Calculations on InB4PSb4 in #82 with r2SCAN yield a CBM effective mass of 0.36 m_0. With r2SCAN+rVV10, we obtain for C6H2O2N2Cl2 in #2 a CBM effective mass of 2.70 m_0. With r2SCAN, we obtain for Cs3RbCr2O8 in P-3m1 a CBM effective mass of 5.40 m_0. With r2SCAN+rVV10, we obtain for K3La3USe8 in #166 a CBM effective mass of 21.00 m_0. With r2SCAN+U, we obtain for YBiCr2O6 in #146 a CBM effective mass of 0.61 m_0. With LDA, we obtain for MgGeN2 in #156 (remark: doubtful: the gap is so narrow that the bands may be inverted) a CBM effective mass of 0.12 m_0. With r2SCAN, we obtain for Li2Cu2ThSe4 in #12 a CBM effective mass of 0.77 m_0. With r2SCAN+U, we obtain for K2NaVF6 in R-3m a CBM effective mass of 35.00 m_0. With r2SCAN+rVV10, we obtain for SrHTe in #160 a CBM effective mass of 0.58 m_0. With rev-vdW-DF2, we obtain for CSe2 in P42/mnm a CBM effective mass of 1.24 m_0. Calculations on Li4Mg4BiAs3 in #215 with PBEsol yield a CBM effective mass of 0.17 m_0. With TASK, we obtain for Be2Cd2SeTe3 in #38 (remark: doubtful) a CBM effective mass of 0.22 m_0. Calculations on rhombohedral CsGeBr3 with r2SCAN+rVV10 yield a CBM effective mass of 0.31 m_0. With r2SCAN, we obtain for K5AuI2Br2 in #8 a CBM effective mass of 0.91 m_0. Calculations on K2NaHgF6 in P21/c with r2SCAN yield a CBM effective mass of 9.10 m_0. Calculations on SmBiNi2O6 in #146 with r2SCAN+U yield a CBM effective mass of 0.54 m_0. With r2SCAN+rVV10, we obtain for C12H12N2OS in #4 a CBM effective mass of 3.30 m_0. With r2SCAN-L, we obtain for LiZrRhSi in #216 a CBM effective mass of 0.88 m_0. Calculations on CaScSi3O8(OH) in P-1 with r2SCAN yield a CBM effective mass of 9.10 m_0. Calculations on Ba3CdO4 in Cmmm with MGGAC yield a CBM effective mass of 0.39 m_0. Calculations on GdOS in #64 with r2SCAN yield a CBM effective mass of 0.65 m_0. With PBEsol, we obtain for Y3GaO6 in Cmc21 a CBM effective mass of 0.46 m_0. Calculations on CdS in #160 (+1.5% uniaxial strain along [1-100]) with LDA yield a CBM effective mass of 0.12 m_0. When unstrained CdS (P63mc) is measured, the electron mass is 0.2 m_e (300 K). With r2SCAN+D3(BJ)-ATM, we obtain for K2AlInTe4 in #121 a CBM effective mass of 0.35 m_0. With r2SCAN+rVV10, we obtain for KDySiSe4 in P21 a CBM effective mass of 1.10 m_0. With LDA, we obtain for C3H5N9 in P-1 (at 3 GPa) a CBM effective mass of 1.77 m_0. With LDA+U, we obtain for Sr3Zn3Bi2AsH3 in #146 (remark: doubtful) a CBM effective mass of 0.10 m_0. With PBEsol, we obtain for YAlCO in #166 (-1.6% uniaxial strain along [11-20]) (remark: doubtful) a CBM effective mass of 0.37 m_0. With r2SCAN, we obtain for Na2AgF6 in #14 a CBM effective mass of 47.00 m_0. With r2SCAN+rVV10, we obtain for Rb3Bi5Cu2S10 in #58 a CBM effective mass of 0.49 m_0. Calculations on CsNaTlAs in #44 with r2SCAN+rVV10 yield a CBM effective mass of 0.78 m_0. Calculations on C8H10 in #14 (at 1 GPa) with rVV10 yield a CBM effective mass of 1.92 m_0.